Computed values

Pd3IrSe8 (space group R-3m)
functional: r2SCAN+rVV10
energy above hull: 50 meV/atom
cohesive energy: 3.84 eV/atom
states at Fermi level: 0.35 per eV per atom
unenhanced Sommerfeld coefficient: 9.8 mJ/(mol K²)
density: 7.34 g/cm³
formation energy with spin-orbit coupling: -0.298 eV/atom

LaTiPt2Zn (space group I-4m2), (100) surface, 6.0 Å film
functional: PBEsol+DMFT
electronic heat capacity coefficient γ: 15.085 mJ/(mol K²)

VCo (space group #221)
functional: PBEsol+DMFT
electronic heat capacity coefficient γ: 28.80 mJ/(mol K²)

Pd20Sb7 with Zn substituted for 2 of the 20 Pd atoms and Bi for 2 of the 7 Sb atoms
functional: r²SCAN
remark: it fails the test of stability
volume change on forming from the elements: -13.96 %
heat of formation: -0.3961 eV/atom
energy above competing phases: 0.0576 eV/atom

K2V3O8 (space group P4bm)
functional: r2SCAN+U
isochoric heat capacity (50 K): 68 J/(mol K)
isochoric heat capacity (100 K): 130 J/(mol K)
isochoric heat capacity (200 K): 204 J/(mol K)
isochoric heat capacity (298 K): 244 J/(mol K)
isochoric heat capacity (600 K): 295 J/(mol K)
isochoric heat capacity (1000 K): 312 J/(mol K)

SrRh6Si3As (space group #187)
functional: r²SCAN
energy above hull: 60 meV/atom
cohesive energy: 5.48 eV/atom
states at Fermi level: 0.32 per eV per atom
unenhanced Sommerfeld coefficient: 8.4 mJ/(mol K²)
density: 8.69 g/cm³

Ba2CaAsO6 (space group #225)
functional: r²SCAN
energy above hull: 111 meV/atom
cohesive energy: 5.09 eV/atom
states at Fermi level: 0.52 per eV per atom
unenhanced Sommerfeld coefficient: 12.4 mJ/(mol K²)
density: 5.75 g/cm³

In3Ga4Sn2 (space group #2)
functional: r²SCAN
energy above hull: 101 meV/atom
cohesive energy: 2.68 eV/atom
states at Fermi level: 0.38 per eV per atom
unenhanced Sommerfeld coefficient: 8.01 mJ/(mol K²)
density: 6.62 g/cm³
formation energy with spin-orbit coupling: 0.102 eV/atom

LaMo2Si2C (space group #123)
functional: PBEsol+DMFT
electronic heat capacity coefficient γ: 8.046 mJ/(mol K²)

BaAu2GeTe4 (space group I222)
functional: r2SCAN+rVV10
energy above hull: 44 meV/atom
cohesive energy: 3.56 eV/atom
states at Fermi level: 0.04 per eV per atom
unenhanced Sommerfeld coefficient: 0.72 mJ/(mol K²)
density: 7.05 g/cm³
formation energy with spin-orbit coupling: -0.548 eV/atom

Mg4CdS5 (space group #87)
functional: first-order quasi-harmonic phonons in HSE06 (with r2SCAN's k-mesh correction)
mean linear thermal expansion at 300 K by HSE06: 16.5 10⁻⁶/K
mean linear thermal expansion from 300 to 1000 K by HSE06: 17.5 10⁻⁶/K
mean Grüneisen parameter at 300 K by HSE06: 1.86
thermal pressure coefficient at 300 K by HSE06: 3.87 MPa/K
Reuss bulk modulus at 300 K by HSE06: 75.5 GPa
heat capacity at constant pressure at 300 K by HSE06: 235 J/(mol K)

Ta4Cr3 (space group #191)
functional: PBEsol+DMFT
electronic heat capacity coefficient γ: 15.092 mJ/(mol K²)

ZrSi2 (space group Cmcm), temperature: melting, phases: both
functional: ab initio molecular dynamics (r2SCAN, at a learned potential's melting point)
heat of fusion by ab initio dynamics: 116.4 kJ/mol
change of volume on melting: 8.0 %
density of the melt at the calculated melting point, by ab initio dynamics: 4.21 g/cm³
mean diffusion coefficient of the melt's atoms at the calculated melting point, by ab initio dynamics: 4.1 10⁻⁵ cm²/s
density of states at the Fermi level of the melt at the calculated melting point, by ab initio dynamics: 0.55 per eV and atom
volume of the crystal at the calculated melting point, by ab initio dynamics: 17.95 Å³ per atom

SrAuSn (space group #12)
functional: r²SCAN
energy above hull: 66 meV/atom
cohesive energy: 3.57 eV/atom
states at Fermi level: 0.39 per eV per atom
unenhanced Sommerfeld coefficient: 2.76 mJ/(mol K²)
density: 8.39 g/cm³
formation energy with spin-orbit coupling: -0.758 eV/atom

ZnMnF4 (space group #14)
functional: r2SCAN+U
vibrational entropy (50 K): 10.8 J/(mol K)
vibrational entropy (100 K): 42.0 J/(mol K)
vibrational entropy (200 K): 105.0 J/(mol K)
vibrational entropy (298 K): 154.2 J/(mol K)
vibrational entropy (600 K): 251.4 J/(mol K)
vibrational entropy (1000 K): 325.8 J/(mol K)

Ba3Pt8Cu (space group R3m)
functional: r²SCAN
energy above hull: 105 meV/atom
cohesive energy: 5.23 eV/atom
states at Fermi level: 0.63 per eV per atom
unenhanced Sommerfeld coefficient: 17.8 mJ/(mol K²)
density: 13.91 g/cm³
formation energy with spin-orbit coupling: -0.568 eV/atom